Al₈Sc (space group I4/mmm) | DFT-r2SCAN | Sc 3d partial density of states at the Fermi level per eV per Sc atom: 0.73 | Al 3p partial density of states at the Fermi level per eV per Al atom: 0.25
BeLi₂SnTe₄ (space group I4̄) | DFT-PBEsol | calculated lowest direct band-gap energy E_dir: 1.406 eV
ScRuCu4 (space group F-43m) | DFT-r2SCAN | absorptive part of the interband relative permittivity at 0.5 eV: 64 | absorptive part of the interband relative permittivity at 0.75 eV: 39 | absorptive part of the interband relative permittivity at 1 eV: 66 | absorptive part of the interband relative permittivity at 1.25 eV: 73 | absorptive part of the interband relative permittivity at 1.5 eV: 49 | absorptive part of the interband relative permittivity at 2 eV: 33
AuLiTe (space group P6₃mc) | PET-MAD-S 1.6 (machine-learned potential) | average volume per atom: 22 Å^3/atom